compound & symmetry & method & result \\
\hline
Ti2Nb4C3Sb3 & C2/c & r2SCAN & resistivity–mean free path product along the worst axis 21.9 ×10⁻¹⁶ Ω m² \\
orthorhombic Hf₃Mn₄P₄ & Immm & r2SCAN & resistivity–mean free path product along the worst axis 30.7 ×10⁻¹⁶ Ω m² \\
orthorhombic Pa₂Se₄Br & Ima2 & r2SCAN+rVV10 & resistivity–mean free path product along the worst axis 830 ×10⁻¹⁶ Ω m²; spin polarization of the current 100 % \\
La2AgZn7 & P-4m2 & r2SCAN & resistivity–mean free path product along the worst axis 20.1 ×10⁻¹⁶ Ω m² \\
tetragonal Y₂Zn₅Ga₃ & P4̄m2 & r2SCAN & resistivity–mean free path product along the worst axis 16.2 ×10⁻¹⁶ Ω m² \\
L10 CrPt & - & r2SCAN & resistivity–mean free path product along the worst axis 10.8 ×10⁻¹⁶ Ω m² \\
tetragonal VFe₄Pd₅ & P4/mmm & r2SCAN & resistivity–mean free path product along the worst axis 28.3 ×10⁻¹⁶ Ω m² \\
tetragonal Ba₂Pd₅Sb & I4mm & r2SCAN & resistivity–mean free path product along the worst axis 66.7 ×10⁻¹⁶ Ω m² \\